DFT results

Al4Au3MgCa2 [P-4m2] | r²SCAN | unscreened Drude plasma energy: 5.76 eV | minimum unscreened plasma energy over polarizations: 4.99 eV | first (lowest) plasmon energy: 12.69 eV | localized surface plasmon resonance quality factor −ε1/ε2 at 633 nm: 1.0 | solar absorptivity of the opaque material: 31 % | visible transmittance T_vis at a film thickness of 10 nm: 41 %